alpha-MoB2 (space group P6/mmm) was studied in PBEsol+DMFT, where its γ equals 4.095 mJ/(mol K²). When MoB2 (phase not stated) is measured, the Sommerfeld coefficient is 3.39 mJ/(mol K²).
In2Ga2P3Sb (space group Cmm2) was studied in PET-OMAD-S (machine-learned potential), where its lowest zone-centre optic mode frequency (negative when imaginary) equals 52.32 cm-1, its directionally averaged linear coefficient of thermal expansion (CTE) at room temperature equals 4.972 10⁻⁶/K, its mode-averaged Grüneisen parameter at room temperature equals 0.604, its heat capacity at room temperature under constant pressure equals 183.60 J/(mol K) and its entropy at 298.15 K equals 267.04 J/(mol K).